DFT results

## C15 Rh2Sr
PET-OMAD-S (machine-learned potential) results
remark: without LO-TO splitting
highest-frequency Γ mode without LO–TO splitting: 234 cm⁻¹

## Mg2PbN2 (space group P-3m1, trigonal), on the lattice of CaMg2N2
PBEsol results
remark: without LO-TO splitting
highest-frequency Γ mode without LO–TO splitting: 519 cm⁻¹

## Ir2AgTi (space group P4/mmm, tetragonal), on the lattice of TiAgAl2
PBEsol results
remark: without LO-TO splitting
highest-frequency Γ mode without LO–TO splitting: 190 cm⁻¹

## fluorite-type LaH2 (space group Fm-3m, cubic), +3% biaxial strain in the (001) plane, other dimensions held
SevenNet-0 (machine-learned potential) results
remark: without LO-TO splitting
highest-frequency Γ mode without LO–TO splitting: 705 cm⁻¹

## ordered Ga0.5Al0.5Sb (space group R-3m, rhombohedral)
PBEsol results
remark: without LO-TO splitting
highest-frequency Γ mode without LO–TO splitting: 214 cm⁻¹

## hcp Cd, +1.6% uniaxial strain along [0001], other dimensions held
PET-OMat-S (machine-learned potential) results
remark: doubtful: it relaxed to a cell whose proportions differ from the given one's by over 8%; without LO-TO splitting
highest-frequency Γ mode without LO–TO splitting: 87 cm⁻¹

## K2SnB2O6 (space group R-3m, rhombohedral)
r²SCAN+rVV10 results
remark: without LO-TO splitting
highest-frequency Γ mode without LO–TO splitting: 1237 cm⁻¹

## CH2N2 (space group Fdd2)
r²SCAN results
remark: without LO-TO splitting
highest-frequency Γ mode without LO–TO splitting: 3440 cm⁻¹